First-principles data

r²SCAN run on Rh3Al4 [R-3m] finished: E_hull = 64 meV atom⁻¹, atomization energy per atom = 5.36 eV atom⁻¹, DOS at the Fermi level = 0.48 per eV per atom, bare linear specific-heat coefficient γ_b = 7.91 mJ/(mol K²), D_calc = 6.77 g cm⁻³
r²SCAN run on tetragonal TiSn2 [No. 140] finished: E_hull = 69 meV atom⁻¹, atomization energy per atom = 3.92 eV atom⁻¹, DOS at the Fermi level = 0.37 per eV per atom, bare linear specific-heat coefficient γ_b = 2.61 mJ/(mol K²), D_calc = 6.78 g cm⁻³, formation energy E_f calculated with spin–orbit coupling (SOC) = -0.182 eV atom⁻¹
r²SCAN run on Ca2Ti2SnO8 [C2/m] finished: 50 K vibrational entropy = 12 J/(mol K), 100 K vibrational entropy = 49 J/(mol K), 200 K vibrational entropy = 146 J/(mol K), 298 K vibrational entropy = 233 J/(mol K), 600 K vibrational entropy = 428 J/(mol K), 1000 K vibrational entropy = 585 J/(mol K)
r²SCAN run on cubic LaYFe4 [No. 216] finished: E_hull = 150 meV atom⁻¹, atomization energy per atom = 4.32 eV atom⁻¹, DOS at the Fermi level = 0.79 per eV per atom, bare linear specific-heat coefficient γ_b = 11.22 mJ/(mol K²), D_calc = 7.27 g cm⁻³
r²SCAN run on triclinic TlCuHg2F8 [No. 2] finished: E_hull = 61 meV atom⁻¹, atomization energy per atom = 2.87 eV atom⁻¹, DOS at the Fermi level = 0.05 per eV per atom, bare linear specific-heat coefficient γ_b = 1.3 mJ/(mol K²), D_calc = 8.04 g cm⁻³, formation energy E_f calculated with spin–orbit coupling (SOC) = -1.688 eV atom⁻¹
PET-MAD, harmonic, on a structure that the potential relaxed and DFT didn't run on monoclinic GaAl2BN4 [No. 4] finished: upper-to-lower edge frequency ratio of the lowest phonon band gap (machine-learning potential, 1 if no gap) = 1.03, ZPE (MLIP) = 106.9 meV atom⁻¹, vibrational contribution to the entropy at T = 298 K (ML potential) = 84.8 J/(mol K)
r²SCAN run on monoclinic Cu6Sn5 finished: electronic heat capacity = 2 J/(mol K)
PBEsol+DMFT run on trigonal VZrPt2S8 [No. 156] finished: electronic specific heat coefficient = 47.45 mJ/(mol K²)